With r2SCAN+U, we obtain for CaCu3Sn4O12 (Im-3) a unit cell volume of 450.4 Å³ and a number of atoms in the cell of 40.
Calculations on Al3VO7 (R3m) with PET-MAD-S 1.6 (machine-learned potential) yield a unit cell volume (hexagonal axes, Z = 3) of 361.6 Å³.
Calculations on BaTaS3 (P6_3/mmc) with PET-OMat-S (machine-learned potential) yield a unit cell volume of 243.3 Å³ and a number of formula units Z of 2.
With WC, we obtain for Zn2HfSiO6 (R3) a unit cell volume (hexagonal axes) of 300.0 Å³ and a number of atoms in the cell of 30.
With r2SCAN meta-GGA, we obtain for CoNi3 (P4/mmm) a unit cell volume (4 atoms) of 42.18 Å³.
With r2SCAN meta-GGA, we obtain for Ga4I7 (R-3m) a unit cell volume (hexagonal axes, 66 atoms) of 2689 Å³.
Calculations on CaMgSb2 (Pnma) with r2SCAN+rVV10 yield a unit cell volume (Z = 4) of 441.0 Å³.
Calculations on Sc2MgAu2Zn2Al (P-4m2) with r2SCAN meta-GGA yield a unit cell volume (8 atoms) of 138.3 Å³.
Calculations on β-Ti with DFT (PBE) yield a unit cell volume of 34.28 Å³, a number of atoms in the cell of 2 and a volume per atom of 17.14 Å³.
With HSE06 hybrid DFT, we obtain for Sr2AuAs (Fm-3m) a unit cell volume (Z = 4) of 445.8 Å³.
With PET-OMat-S (machine-learned potential), we obtain for AlBSb2 (R3m) a unit cell volume (hexagonal axes, 12 atoms) of 289.8 Å³.
With DFT-LDA, we obtain for orthorhombic OsB2 (Pmmn) a unit cell volume of 53.40 Å³ and a number of atoms in the cell of 6.
With DFT (PBEsol), we obtain for AgWO3 (Pm-3m) a unit cell volume of 58.78 Å³, a number of formula units Z of 1 and a volume per atom of 11.76 Å³.
With PET-OMat-S (machine-learned potential), we obtain for TaSi4C5 (R3m) a unit cell volume (hexagonal axes) of 337.2 Å³, a number of formula units Z of 3 and a volume per atom of 11.24 Å³.
Calculations on BeCu2SnSe3S (P1) with r2SCAN meta-GGA yield a unit cell volume of 165.7 Å³ and a number of formula units Z of 1.
Calculations on Ca4SeO3 (Pm-3m) with DFT-LDA yield a unit cell volume (8 atoms) of 131.2 Å³ and a volume per atom of 16.40 Å³.
Calculations on InGa6As5Sb2 (Imm2) with r2SCAN+rVV10+SOC yield a unit cell volume (Z = 2) of 697.1 Å³.
Calculations on NiBO3 (R-3c) with r2SCAN+U yield a unit cell volume (hexagonal axes) of 252.0 Å³ and a number of formula units Z of 6.
Calculations on CaNiF6 (R-3) with r2SCAN meta-GGA yield a unit cell volume (hexagonal axes, Z = 3) of 264.0 Å³.
Calculations on HgZn3S2Te2 (P1) with DFT (PBEsol) yield a unit cell volume (8 atoms) of 199.7 Å³.
With LDA+U, we obtain for TaVO5 (Pmc2_1) a unit cell volume of 160.8 Å³ and a number of formula units Z of 2.
With HSE06 hybrid DFT, we obtain for LaCN2F (P2_1/m) a unit cell volume of 135.1 Å³ and a number of atoms in the cell of 10.
With r2SCAN+rVV10, we obtain for Ag3AuS2 (R-3m) a unit cell volume (hexagonal axes, Z = 3) of 448.0 Å³.
Calculations on orthorhombic Li2NiO2 with r2SCAN+U yield a unit cell volume of 92.30 Å³ and a number of atoms in the cell of 10.
With r2SCAN+rVV10, we obtain for hcp Nb (P63/mmc) a unit cell volume (2 atoms) of 36.73 Å³ and a volume per atom of 18.37 Å³.
Calculations on Au4Al5 (P-1) with DFT (PBEsol) yield a unit cell volume (Z = 1) of 145.7 Å³.
Calculations on Ta3CrMo2 (P4/mmm) with PET-OMat-S (machine-learned potential) yield a unit cell volume of 97.26 Å³ and a number of formula units Z of 1.
With r2SCAN+SOC, we obtain for LuScInF7 (Amm2) a unit cell volume of 306.2 Å³ and a number of formula units Z of 2.
Calculations on TiAg3 (I4/mmm) with SevenNet-l3i5 (machine-learned potential) (remark: doubtful: it relaxed to a cell whose proportions differ from the given one's by over 8%) yield a unit cell volume of 139.8 Å³ and a number of atoms in the cell of 8.
With r2SCAN+rVV10, we obtain for Co3Ag3Sb4 (P4/mmm) a unit cell volume of 188.6 Å³ and a number of atoms in the cell of 10.
Calculations on Pb3(BO3)2 (C2/m) with r2SCAN meta-GGA yield a unit cell volume of 337.5 Å³ and a number of formula units Z of 2.
Calculations on Rh3Nb4O14 (P4_2/mnm) with r2SCAN meta-GGA yield a unit cell volume (Z = 2) of 474.2 Å³.